Simulation summary

According to HLE16, NaGeP [P6_3mc] has a harmonic mean of the directional hole effective masses of 0.593 m_0. According to HSE06+D3, the bismuth telluride Bi2Te3 [C2] has a theoretical direct band gap of 0.819 eV and a harmonic mean of the directional hole effective masses of 0.381 m_0. In the lab, Bi2Te3 (R-3m) shows a smallest direct gap of 0.18 eV and a hole mass of 0.21 m_e (300 K). According to r2SCAN+U, delafossite CuInO2 [R-3m] has a ρ of 6.37 g/cm³ and a formation energy ΔEcp relative to the most competing phases of 10 meV per atom. According to DD-RSH-CAM, Hf3SnO8 [P-43m] has a theoretical electronic band gap of 6.76 eV. At the HSE06 level, Sr2BeHfS5 [Cmc21] shows a theoretical electronic band gap of 1.91 eV. According to r²SCAN, the (101) surface of AgZn2GaSe4 [I-42m] (ending in half a plane of Ag over Se) has a specific surface energy of 0.46 J/m^2. According to r2SCAN shifted to the HSE06 gap, the calcium bismuth indium oxide CaBi2InO6 [R3] has an ordinary-ray index of refraction at a wavelength of 589 nm of 2.38 and a RI at 589 nm (along c) of 2.15. At the PBEsol level, YZr8 intermetallic [P6/mmm] shows a heat of formation of 0.01 eV per atom. At the r2SCAN+rVV10 level, the strontium calcium cadmium antimonide Sr4Ca2Cd3Sb6 [Pm] shows a volume per atom of 31.4 A^3/atom. According to r²SCAN, Mg3TaPt12 [P4/mmm] has an average Bader volume of Mg of 5.0 Å3, an average Bader volume of Ta of 11.4 Å3 and an average Bader volume of Pt of 18.2 Å3. According to r²SCAN, Mg14NiSn intermetallic [P-6m2] has a density of states at the Fermi level with spin-orbit coupling of 0.34 per eV per atom. At the HSE06+SOC level, In0.3125Ga0.6875As0.375P0.625/Ge0.875Sn0.125 on Ge(110) shows a ΔEv (first layer relative to the second layer) of -1.05 eV, a theoretical band gap of the first layer of 1.60 eV and a theoretical band gap of the second layer of 0.266 eV. According to HSE06, the (010) facet of weberite-type Na2NiCrF7 (half a plane of NaNiF termination above 2 F, from the bulk band edges) has a surface ionisation energy of 7.72 eV. According to r2SCAN+rVV10, the cesium magnesium cadmium chloride Cs3MgCd2Cl9 [P-3m1] has a valence-band separation Ev1 − Ev2 of 0.00 eV. At the r2SCAN+rVV10 level, the silver magnesium tin telluride AgMgSn2Te4 [P2/m] shows a density of states at the Fermi level with spin-orbit coupling of 0.20 per eV per atom. According to r²SCAN, Y3Pd2Ag intermetallic [P4/mmm] has a hyperbolic bandwidth of 0.00 eV and a mean imaginary part of the interband dielectric function from 800 to 2500 nm of 16. At the r2SCAN+U+rVV10 level, the potassium copper plutonium chloride KCuPuCl6 [P-1] shows a magnetic moment per atom of 0.44 Bohr magnetons per atom. At the MACE-MPA-0 (machine-learned potential) level, Ca3Ag3As2Sb [P-62m] shows a Hill shear modulus of 33.42 GPa, a VRH-averaged elastic modulus E of 83.98 GPa, an elastic stiffness constant C11 of 100.3 GPa, an elastic stiffness constant C12 of 31.42 GPa, an elastic stiffness constant C13 of 38.15 GPa and an elastic stiffness constant C33 of 101.2 GPa. At the r²SCAN level, the strontium palladium germanide SrPd9Ge3 [C2/m] shows a Drude plasma frequency of 3.43 eV, a root-mean-square Fermi velocity of 4.01 ×10⁵ m/s, a ρλ of 18.5 ×10⁻¹⁶ Ω m², a minimum plasma energy ħω_p of 2.92 eV, a highest plasma frequency ωp in any direction of 3.79 eV and a resistivity scaling figure of merit ρλ for the best axis of 16.6 ×10⁻¹⁶ Ω m². At the r2SCAN+rVV10 level, LuCoGa intermetallic [Pnma] shows a magnetic moment per atom of 0.00 Bohr magnetons per atom. At the r2SCAN+SOC level, the vanadium molybdenum oxide V2MoO8 [C2/m] (remark: The undoped crystal's own electrons and holes change the coefficient by 10 μV/K or more up to 10²⁰ per cm³ at 300 K, up to 10²¹ at 600 K and up to 10²¹ at 900 K, and the second set's often at heavier doping and lower temperature too. Those values, of which some even have their sign reversed, hang on the gap, and on giving electrons and holes the same relaxation time. r2SCAN usually makes a gap too narrow) shows a thermopower S at 300 K (undoped, direction of third-highest electrical conductivity) of 502 μV K⁻¹, a thermopower S at 600 K (undoped, direction of third-highest electrical conductivity) of 473 μV K⁻¹ and a thermopower S at 900 K (undoped, direction of third-highest electrical conductivity) of 449 μV K⁻¹. At the HSE06 level, Li2GdIO6 [R-3] shows a theoretical electronic band gap of 4.75 eV. At the r²SCAN level, Mg2NbIr3 intermetallic [Cmmm] shows a heat of formation of -0.58 eV per atom. At the r2SCAN+SOC level, holes in NaCl3 [Pnma] (remark: The holes are so heavy that they may hop rather than move in bands, which the calculation assumes) shows a thermopower at 300 K for a doping level of 1e+18 cm⁻³ of 746 μV K⁻¹, a thermopower at 300 K for a doping level of 1e+19 cm⁻³ of 547 μV K⁻¹, a thermopower at 300 K for a doping level of 1e+20 cm⁻³ of 350 μV K⁻¹ and a thermopower at 300 K for a doping level of 1e+21 cm⁻³ of 164 μV K⁻¹.